## Tl2CuVSe4 (Pmn21)
r2SCAN+rVV10 results
cell volume (Z = 2): 419.2 Å³

## Y3FeGa3Ge2 (P-62m)
r²SCAN results
cell volume: 174.9 Å³
number of formula units Z: 1

## Ba6AgZn2 (Immm)
r²SCAN results
cell volume (Z = 4): 1579 Å³

## Ca2ScRuO6 (Fm-3m)
rMS-RPBEl results
remark: not the ground state
cell volume: 509.6 Å³
number of formula units Z: 4

## TiIrGe (P-6m2)
PET-MAD-S 1.6 (machine-learned potential) results
cell volume (3 atoms): 45.56 Å³
volume per atom: 15.19 Å³

## Tl3Sc2InTe6 (C2/m)
r2SCAN+rVV10 results
cell volume: 758.6 Å³
number of formula units Z: 2

## La4Ni6Au2SiGe7 (I-42m)
r2SCAN+rVV10 results
cell volume: 703.7 Å³
number of formula units Z: 2

## VFeGa (I4mm)
HSE06 results
cell volume (Z = 2): 72.79 Å³

## Ba4CaO5 (I4)
r2SCAN+rVV10 results
cell volume (20 atoms): 391.4 Å³

## SrRh2Ge2 (I4/mmm)
r²SCAN results
cell volume (10 atoms): 190.7 Å³

## Ti3WIn2 (P4/mmm)
PBEsol results
cell volume (Z = 1): 105.2 Å³

## TiNbAl2 (Fm-3m)
LDA results
cell volume (16 atoms): 251.3 Å³
volume per atom: 15.71 Å³

## Cu3AsSe4 (P-43m)
MACE-MPA-0 (machine-learned potential) results
cell volume (Z = 1): 178.6 Å³
volume per atom: 22.32 Å³

## NaLi5S6 (Amm2)
PET-OMat-S (machine-learned potential) results
cell volume: 429.5 Å³
number of atoms in the cell: 24

## La2Li3AlSn4 (P-4m2)
PET-OMAD-S (machine-learned potential) results
cell volume: 225.5 Å³
number of formula units Z: 1

## WRuPtNi (Pmmm)
HSE06 results
cell volume (4 atoms): 54.18 Å³
volume per atom: 13.55 Å³

## LiBeH3 (Cc)
r²SCAN results
cell volume (20 atoms): 167.6 Å³

## FePt2Hg (P4/mmm)
PBEsol results
cell volume: 61.31 Å³
number of formula units Z: 1

## Ca4P2O (I4/mmm)
r2SCAN+rVV10 results
cell volume (14 atoms): 299.9 Å³

## B5N4Sb (I-4m2)
SevenNet-l3i5 (machine-learned potential) results
cell volume (Z = 2): 156.4 Å³

## Hf2Al (Cmcm)
PBEsol results
cell volume (12 atoms): 233.5 Å³
volume per atom: 19.46 Å³

## MnGa4N5 (I-4)
PBE results
cell volume (20 atoms): 236.2 Å³
volume per atom: 11.81 Å³

## Al6PSb5 (Pmmm)
r²SCAN results
cell volume (Z = 1): 252.2 Å³

## Ge3Se4 (C2/m)
optB86b-vdW results
cell volume (Z = 2): 321.9 Å³
volume per atom: 22.99 Å³

## WCu2Al8 (C2/m)
PBEsol results
cell volume: 322.8 Å³
number of atoms in the cell: 22

## tetragonal perovskite SnTiO3
PBE+U results
cell volume (5 atoms): 69.52 Å³
volume per atom: 13.90 Å³

## ScHfCo4 (F-43m)
r²SCAN results
cell volume: 312.1 Å³
number of atoms in the cell: 24

## K2SrTc2O5F2 (P2_1/m)
r²SCAN results
cell volume: 360.5 Å³
number of atoms in the cell: 24

## GeHfO3 (Amm2)
PBEsol results
cell volume (Z = 2): 138.1 Å³

## L11 PtCu (R-3m)
MACE-MPA-0 (machine-learned potential) results
cell volume (hexagonal axes): 83.94 Å³
number of atoms in the cell: 6
volume per atom: 13.99 Å³

## ordered Zr0.8Ti0.2Fe (P4/mmm)
r²SCAN results
cell volume (10 atoms): 161.2 Å³

## MoCrC2 (P-3m1)
SevenNet-0 (machine-learned potential) results
cell volume: 38.74 Å³
number of atoms in the cell: 4